crystal, space group, theory, result
rhombohedral perovskite KNbO3, -, r2SCAN+rVV10, unit cell volume (hexagonal axes) 193.1 Å³; number of atoms in the cell 15
Ru3Pt2Ag, Cm, PBEsol, unit cell volume 172.8 Å³; number of formula units Z 2
cubic MoPdNi4, "F-43m, cubic", MS-PBEl, unit cell volume 281.8 Å³; number of atoms in the cell 24
monoclinic Fe5O7, "Cm, monoclinic", r2SCAN+U, unit cell volume 234.7 Å³; number of atoms in the cell 24; volume per atom 9.780 Å³
SnGe, P63mc, PET-OMAD-S (machine-learned potential), unit cell volume 114.0 Å³; number of formula units Z 2; volume per atom 28.51 Å³
cubic ZnZr3O, "Pm-3m, cubic", PBEsol+U, unit cell volume 84.11 Å³; number of formula units Z 1
HfSnS4, P-3m1, PBE+D3(BJ), unit cell volume (Z = 1) 132.8 Å³
monoclinic Mo5Co, "C2/m, monoclinic", MACE-MPA-0 (machine-learned potential), unit cell volume 180.8 Å³; number of formula units Z 2
K2Hg(CN)4, Fd-3m, vdW-DF3-opt2, unit cell volume 2068 Å³; number of atoms in the cell 88
monoclinic AuNbSe4, "C2/m, monoclinic", r2SCAN+rVV10, unit cell volume 522.0 Å³; number of formula units Z 4
RaAl2Br8, P2/c, r2SCAN+rVV10, unit cell volume (Z = 2) 787.2 Å³
orthorhombic SrLaVO4, "Cmmm, orthorhombic", MACE-MPA-0 (machine-learned potential), unit cell volume 389.8 Å³; number of atoms in the cell 28